Bi12SbO20 (I23) by r2SCAN => cell volume per atom 17 A^3/atom
Dy2Pd2Cd (P4/mbm) by r2SCAN => average Bader charge of Dy 1.56 e, average Bader charge of Pd -1.34 e, average Bader charge of Cd -0.45 e
Cu2BrCl (I-42d) by r2SCAN shifted to the HSE06 gap => long-wavelength index of refraction 2.06, optical dielectric constant 4.26, refractive index at 589 nm 2.18, Δn (long-wavelength limit) 0.002, birefringence at 589 nm 0.001, direct absorption onset at α = 1 μm⁻¹ 2.32 eV
RbLi2Sb (Pmmn) by r2SCAN+rVV10 => bulk modulus K 18 GPa
Rh3Pt3Sn2 (Pmmm) by r2SCAN => Rh 4d partial density of states at the Fermi level per eV per Rh atom 0.94, Pt 5d partial density of states at the Fermi level per eV per Pt atom 0.46, Sn 5s partial density of states at the Fermi level per eV per Sn atom 0.16, Sn 5p partial density of states at the Fermi level per eV per Sn atom 0.076
HgCdAsI (Pna2_1), wavelength: 355, thickness: 2000, diameter: 80, bias: 5, gap: HSE06, bands: semilocal by AMSET (on r2SCAN's bands) => electron drift mobility in the photodiode 69.0 cm²/Vs, μh (photodiode) 3.2 cm²/Vs
Ag3PS4 (Pmn21), As on S's site, site 4b at 0.22 0.66 0.57 by r2SCAN with HSE06 band edges (remark: further charges may be stable) => number of unpaired electrons in the 0 charge state 1, number of unpaired electrons in the -1 charge state 0.00
Mg2Zn4SeTe5 (P3m1) by HSEsol => computed minimum direct energy gap 1.584 eV